First-principles data

Mg16GaAl12 [Cm, No. 8] by r2SCAN => Al–Al nearest-neighbor distance 2.67 Å, nearest-neighbour Ga–Al distance 2.73 Å, nearest-neighbour Mg–Al distance 2.84 Å, nearest-neighbour Mg–Ga distance 2.98 Å, Mg–Mg nearest-neighbor distance 3.01 Å